Computed values

With r²SCAN, we obtain for La2MoO6 in P21/c, #14 a high-frequency dielectric constant ε∞ of 4.59, a phonon contribution to the static permittivity of 22.2, a refr. index of 2.14, a birefringence δ of 0.087, a sub-bandgap reflectance of 0.132 and a high-frequency polarizability α∞ of 17.6 Å³ per formula unit.

With r²SCAN, we obtain for Rh6ScY5 in Cmmm, #65 an interband contribution to ε2 at 3 eV of 8.5 and an interband contribution to ε2 at 5 eV of 8.7.

Calculations on Au2TaAl in P4mm with r²SCAN yield a Fermi-level DOS projected onto Au 5d orbitals (per eV per Au atom) of 0.065, a Fermi-level DOS projected onto Ta 5d orbitals (per eV per Ta atom) of 0.45 and a Fermi-level DOS projected onto Al 3p orbitals (per eV per Al atom) of 0.12.

Calculations on CaCuPd4Sn2 in R-3m, #166 with r²SCAN yield an optical absorption per unit volume of a small spherical particle in water between 400 and 700 nm of 29 μm²/μm³ and an optical absorption per unit volume of a small spherical particle in water between 700 and 1350 nm of 6.4 μm²/μm³.

With r2SCAN+rVV10 with HSE06 band edges, we obtain for Ag (001)/AlN (11−20) a Schottky barrier height for electrons of 2.91 eV.

Calculations on Pd6SbSc in P4/mmm, #123 with r²SCAN yield a DOS(EF) (with SOC) of 0.30 per eV per atom.

Calculations on C6H12N2O4 in P-1 (at 1 GPa) with TASK yield a calculated band-gap energy of 3.8 eV.

With r²SCAN, we obtain for NaCu2O2 in Pnma an rms displacement of O along the a axis at 298 K of 0.085 Å, a b-axis RMS displacement of O at 298 K of 0.081 Å and an rms thermal displacement of O atoms parallel to c at 298 K of 0.100 Å.

Calculations on InSb (100) on top of AgInO2 (01-12) with r2SCAN+rVV10 with HSE06 band edges yield a band offset VBM(film) − VBM(substrate) of 1.75 eV and a band offset CBM(film) − CBM(substrate) of 0.220 eV.

Calculations on CaGeH6 in R-3, #148 with HSE06 yield a calculated direct band gap of 2.836 eV.

With r²SCAN, we obtain for Ba3Cr2H12 in P-3m1, #164 an electron mass m* in the basal (ab) plane of 1.3 m_e.

Calculations on Ir2MgNa3O6 in C2/m, #12 with HSE06 yield a maximum absolute site-projected moment within Ir spheres of 0.30 Bohr magnetons.

Calculations on Sn on Ga's site in BaGa4O7 in Pmn21 (site 4b at 0.12 0.68 0.5, in the growth that favours it most) with r2SCAN with HSE06 band edges yield a formation energy at the VBM for charge state +1 of -2.18 eV and a formation energy at the VBM for charge state -1 of 5.47 eV.

Calculations on AuInSe3Zn in Cc, #9 (P1 atomic arrangement with 71% mixed pairs) with PET-OMAD-S (machine-learned potential) yield a formation enthalpy of -0.4 eV per atom.

With r2SCAN+rVV10, we obtain for a neutral missing hafnium atom (next to 6 Se) in Hf2Se3Te in Cm, #8 (36-atom host supercell, chemical potentials taken from the elemental phases) (remark: doubtful: it includes the strain energy of another functional's geometry) a defect formation energy of 6.9 eV.

With r2SCAN+rVV10, we obtain for AgI6Na5 in C2/m, #12 an E_hull of 13 meV atom⁻¹, a cohesive energy (E_coh) of 2.72 eV per atom, a theoretical density of 4.28 g/cm3 and a formation energy with SOC of -1.244 eV per atom.

With optB88-vdW, we obtain for MnPt3Se8 in C2/m (remark: doubtful: it includes the strain energy of another functional's geometry) a formation enthalpy of -0.3 eV per atom.

Calculations on ZnAs2O4 in P42/mbc with r²SCAN yield a linear pressure coefficient of Eg of 12.7 meV/GPa, a calculated band gap volume deformation potential of -0.73 eV, a calculated logarithmic volume derivative of the minimum direct bandgap of -0.29 eV and a bulk modulus of 57.6 GPa.

With r²SCAN, we obtain for Cs4Au7Sn2 in R-3m an interband contribution to ε2 at 0.5 eV of 17, an interband contribution to ε2 at 0.75 eV of 12, an interband contribution to ε2 at 1 eV of 6.4, an interband contribution to ε2 at 1.25 eV of 8.2, an interband contribution to ε2 at 1.5 eV of 9.8 and an interband contribution to ε2 at 2 eV of 6.7.

Calculations on RbK3O in Cmcm with GGA-PBEsol yield a mean atomic volume of 53 Å³/atom.

Calculations on a film of ferroelectric orthorhombic HfO2 (100) on ScAlN2 (010) [wurtzite (10-10)] with r2SCAN+rVV10 yield a work of separation of 2.10 J/m^2, a shortest interatomic distance across the interface of 2.06 Å and a dipole-induced potential shift at the interface of 1.90 eV.

Calculations on the Al4GaN5 (10-3) surface in P21, #4 with r2SCAN+rVV10 yield a VBM depth below vacuum of 5.8 eV.

With PET-OMAD-S (machine-learned potential), we obtain for AlBaGa3 in I4mm, #107 a stiffness matrix element C44 of 36.36 GPa, a Poisson's ratio (Voigt–Reuss–Hill average) of 0.267, a polycrystalline longitudinal sound velocity of 3.933 km s⁻¹, a polycrystalline transverse sound velocity of 2.217 km s⁻¹ and an elastic Debye temperature θD of 261.9 K.

With r2SCAN+SOC, we obtain for electrons in Bi2O2Se in I4/mmm (remark: The undoped crystal's own electrons and holes change the coefficient by 10 μV/K or more up to 10¹⁸ per cm³ at 600 K and up to 10¹⁹ at 900 K, and the second set's often at heavier doping and lower temperature too. Those values hang on the gap, and on giving electrons and holes the same relaxation time. r2SCAN usually makes a gap too narrow. HSE06 gives these bands a gap of 0.82 eV) a Seebeck coefficient at 900 K and a carrier concentration of 1e+18 cm⁻³ of -205 μV/K, a Seebeck coefficient at 900 K and a carrier concentration of 1e+19 cm⁻³ of -264 μV/K and a Seebeck coefficient at 900 K and a carrier concentration of 1e+20 cm⁻³ of -151 μV/K.

With r²SCAN, we obtain for Na2BiPaO6 in R3 an E_hull of 27 meV atom⁻¹, a cohesive energy (E_coh) of 5.07 eV per atom, a theoretical density of 6.89 g/cm3 and a formation energy with SOC of -2.254 eV per atom.

Calculations on BaCaZn10 in Pmmm with r²SCAN yield a bulk elastic modulus of 63 GPa.

With r2SCAN+SOC, we obtain for Al3Co5 in Cmmm, #65 a magnetic anisotropy energy density of 0.16 MJ/m³, a magnetic hardness parameter of 0.59, a theoretical maximum energy product of 115 kJ/m³ and a spin magnetization of 0.76 T.

With r2SCAN+rVV10, we obtain for BaFK2Sb in P4/mmm, #123 an unsigned quadrupole coupling constant (QCC) of Ba of 39.4 MHz, a highest pure quadrupole resonance frequency of barium of 19.7 MHz, an EFG Vzz (Sb) of 4.02 ×10²¹ V/m², an electric field gradient asymmetry η at the antimony nucleus of 0.00, an unsigned quadrupole coupling constant (QCC) of Sb of 52.8 MHz and a highest pure quadrupole resonance frequency of antimony of 15.8 MHz.

With r2SCAN+U, we obtain for CaO4V2 in P21/c, #14 a calculated band-gap energy of 1.2 eV. In experiments on CaO4V2 (calcium ferrite type, Pnma), the optical gap is 0.07 eV (polycrystal, optical conductivity).

Calculations on AlH5Ra in Pna21, #33 with r²SCAN yield an electron density-of-states effective mass of 1.6 m_e, an electron effective density of states (Nc) at 300 K of 4.9e+19 cm⁻³, a CB1–CB2 separation of 0.00 eV, a hole mass of 0.82 m_e, a hole density-of-states effective mass of 1.3 m_e and a 300 K effective density of valence-band states NV of 3.8e+19 cm⁻³.

Calculations on Bi2CoIn6 in P-62m, #189 with r2SCAN+rVV10 yield an ωp of 3.76 eV, an rms band velocity at the Fermi level of 5.16 ×10⁵ m/s, a resistivity–mean free path product (ρλ) of 19.3 ×10⁻¹⁶ Ω m², an ωp,min of 3.53 eV, a maximum plasma frequency of 4.18 eV and a best-axis ρλ of 16.4 ×10⁻¹⁶ Ω m².

Calculations on Ca2O6PtSc in P21/c, #14 with r²SCAN yield a single-axis rms displacement u_rms (Ca, 298 K) of 0.084 Å, a single-axis rms displacement u_rms (Pt, 298 K) of 0.050 Å, a single-axis rms displacement u_rms (Sc, 298 K) of 0.064 Å and a single-axis rms displacement u_rms (O, 298 K) of 0.082 Å.